{"formula": "CaMnF4", "sg": "I4_1/amd, no. 141", "xc": "DFT (r2SCAN)", "total magnetic moment per atom [μB per atom]": 0.00}
{"formula": "TaRhSn", "sg": "P63mc", "xc": "DFT (r2SCAN)", "total magnetic moment per atom [μB per atom]": 0.00}
{"formula": "Ca2NbN3", "sg": "Cmc2_1, no. 36", "xc": "r2SCAN+rVV10", "total magnetic moment per atom [μB per atom]": 0.00}
{"formula": "In2BP3O12", "sg": "P6_3/m, no. 176", "xc": "DFT (r2SCAN)", "total magnetic moment per atom [μB per atom]": 0.00}
{"formula": "CdSb8As", "sg": "R-3m, no. 166", "xc": "r2SCAN+rVV10", "total magnetic moment per atom [μB per atom]": 0.00}
{"formula": "YOBr", "sg": "P4/nmm", "xc": "vdW-DF3-opt2", "total magnetic moment per atom [μB per atom]": 0.00}
{"formula": "BaPd", "sg": "Cmcm, no. 63", "xc": "DFT (r2SCAN)", "total magnetic moment per atom [μB per atom]": 0.00}
{"formula": "ordered Mg0.5Zn0.5As2", "sg": "F222, no. 22", "xc": "r2SCAN+rVV10", "total magnetic moment per atom [μB per atom]": 0.00}
{"formula": "Li2Be(CN2)2", "sg": "P4_2/mcm, no. 132", "xc": "hybrid DFT (HSE06)", "total magnetic moment per atom [μB per atom]": 0.00}
{"formula": "GdPtSi2", "sg": "Immm", "xc": "DFT (r2SCAN)", "total magnetic moment per atom [μB per atom]": 0.00}
{"formula": "DyRhTe", "sg": "F-43m, no. 216", "xc": "DFT-PBE", "remark": "4f moments left out", "total magnetic moment per atom [μB per atom]": 0.00}
{"formula": "TaNb5Te4", "sg": "Cmmm", "xc": "r2SCAN+rVV10", "total magnetic moment per atom [μB per atom]": 0.00}
{"formula": "Hf6Zr2C", "sg": "Fm-3m, no. 225", "xc": "DFT (r2SCAN)", "total magnetic moment per atom [μB per atom]": 0.00}
{"formula": "Na2CdAl2Te5", "sg": "C2", "xc": "HSEsol", "total magnetic moment per atom [μB per atom]": 0.00}
{"formula": "ZrIrBe", "sg": "P-62m, no. 189", "xc": "DFT (r2SCAN)", "total magnetic moment per atom [μB per atom]": 0.00}
{"formula": "ScZrH3", "sg": "R-3m, no. 166", "xc": "DFT (r2SCAN)", "total magnetic moment per atom [μB per atom]": 0.00}